Calculated properties

CuNaSc₂Se₄ (space group Cmcm); r²SCAN; unit cell volume (Z = 4): 693.1 Å³
Al₅As₂P₃ (space group C2); PET-MAD-S 1.6 (machine-learned potential); unit cell volume: 428.9 Å³; number of formula units Z: 2
anti-La2O3-type Mg₃N₂; optB88-vdW; unit cell volume (Z = 1): 59.37 Å³; volume per atom: 11.87 Å³
GeMg₁₃O₁₂ (space group R3̄m); PBEsol; unit cell volume (hexagonal axes, 78 atoms): 781.6 Å³
GeNi₅ (space group Cmmm); PET-OMat-S (machine-learned potential); unit cell volume: 133.8 Å³; number of atoms in the cell: 12
AlO₈ScTa₂ (space group P2); SevenNet-l3i5 (machine-learned potential); unit cell volume: 133.9 Å³; number of atoms in the cell: 12; volume per atom: 11.16 Å³
Pb5Sn3 (space group P4/mmm); HSEsol; unit cell volume (Z = 1): 228.3 Å³
Al₆As₅GaSb₂ (space group R3m); r²SCAN; unit cell volume (hexagonal axes, 42 atoms): 1036 Å³
Hf2CrPd (space group Fm-3m); HSE06; unit cell volume (16 atoms): 274.9 Å³
FMoS₄V (space group P1); r2SCAN+rVV10; unit cell volume: 747.2 Å³; number of atoms in the cell: 42; volume per atom: 17.79 Å³
AlHfIrMg (space group F4̄3m); BEEF-vdW; unit cell volume (16 atoms): 266.1 Å³
Co₃W (space group R3̄m); EAM (force field); unit cell volume (hexagonal axes): 438.2 Å³; number of atoms in the cell: 36; volume per atom: 12.17 Å³
SrLa2Al2O7 (space group Cmmm); r2SCAN+rVV10; unit cell volume (Z = 4): 568.3 Å³
AlAuSe₂ (space group P4₂/m); r²SCAN; unit cell volume: 234.2 Å³; number of formula units Z: 2; volume per atom: 29.28 Å³
B₄BaPt₄ (space group I4/m); PET-OMat-S (machine-learned potential); unit cell volume: 259.4 Å³; number of formula units Z: 2
Li2Tl2STe2Se (space group C2); optB88-vdW; unit cell volume: 484.2 Å³; number of formula units Z: 2; volume per atom: 30.26 Å³
NbPt₂Zn (space group P4/mmm); r²SCAN; unit cell volume (Z = 1): 61.96 Å³; volume per atom: 15.49 Å³
AuBiOTe (space group Cmme); PBEsol; unit cell volume (Z = 4): 339.3 Å³
CuS₂Zn (space group C2/m); WC; unit cell volume: 128.9 Å³; number of atoms in the cell: 8
Ga₄Ir₂Li (space group P4/mmm); r²SCAN; unit cell volume: 105.6 Å³; number of atoms in the cell: 7; volume per atom: 15.09 Å³
B₃V (space group R3̄m); HSE06; unit cell volume (hexagonal axes): 196.9 Å³; number of formula units Z: 6; volume per atom: 8.203 Å³
PbSnTe₂ (space group P4/mmm); r2SCAN+SOC; unit cell volume: 134.5 Å³; number of formula units Z: 1; volume per atom: 33.61 Å³
CuGaHg₂SSe₃ (space group Cc); MACE-MPA-0 (machine-learned potential); unit cell volume: 817.9 Å³; number of formula units Z: 4
Co₂Pt₅Zr (space group I4/mmm); SevenNet-l3i5 (machine-learned potential); unit cell volume: 239.6 Å³; number of atoms in the cell: 16
P₂V (space group C2/m); PBEsol; unit cell volume: 159.1 Å³; number of formula units Z: 4
Mo₃Pt₂Ta₃ (space group R32); EAM (force field); unit cell volume (hexagonal axes): 406.1 Å³; number of formula units Z: 3; volume per atom: 16.92 Å³
AgCu2PTe4 (space group P1); r²SCAN; unit cell volume: 430.2 Å³; number of formula units Z: 2; volume per atom: 26.89 Å³
Ti3Nb2Ru5 (space group P2/m); MACE-MPA-0 (machine-learned potential); unit cell volume (Z = 1): 151.5 Å³; volume per atom: 15.15 Å³
CrO₃ (space group P1̄); r2SCAN+U+rVV10; unit cell volume: 196.5 Å³; number of formula units Z: 4; volume per atom: 12.28 Å³
Li2S2O6·2H2O (space group Pnma); r2SCAN+rVV10; unit cell volume (64 atoms): 601.6 Å³
Ca₂NiPdSn₄ (space group Amm2); r²SCAN; unit cell volume (Z = 2): 359.7 Å³
Fe₃GaO₆ (space group R3); PET-OMat-S (machine-learned potential); unit cell volume (hexagonal axes, 30 atoms): 314.1 Å³; volume per atom: 10.47 Å³